Calculated properties

With DFT-r2SCAN, we obtain for LaRh(BO3)2 (space group R-3, No. 148) an E_form of -2.51 eV atom⁻¹. Calculations on C14H11NO3S (space group P-1, No. 2) with r2SCAN+rVV10 yield an E_form of -0.18 eV atom⁻¹. Calculations on C8H9NO6 (space group P-1, No. 2) with r2SCAN+rVV10 yield an E_form of -0.58 eV atom⁻¹. With DFT-PBEsol, we obtain for WNi3 (space group P63/mmc) an E_form of -0.07 eV atom⁻¹. Calculations on Pb3Cd5S8 (space group P3m1, No. 156) with PET-OMat-S (machine-learned potential) yield an E_form of -0.53 eV atom⁻¹. Calculations on La2AgSi2 (space group P4/mbm, No. 127) with DFT-r2SCAN yield an E_form of -0.62 eV atom⁻¹. Calculations on CoFe2F8 (space group I-42m, No. 121) with r2SCAN+U yield an E_form of -2.50 eV atom⁻¹. Calculations on fergusonite-type EuTaO4 with DFT-r2SCAN yield an E_form of -3.25 eV atom⁻¹. Calculations on CaCo2O4 (space group Cmcm) with r2SCAN+U yield an E_form of -1.77 eV atom⁻¹. Calculations on Sr3Ce(CO3)3(PO4) (space group R3m, No. 160) with r2SCAN+U yield an E_form of -2.78 eV atom⁻¹. With DFT-r2SCAN, we obtain for Al2B (space group C2/m) an E_form of 0.02 eV atom⁻¹. With DFT-r2SCAN, we obtain for MgZnAl4Se8 (space group R3m) an E_form of -0.97 eV atom⁻¹.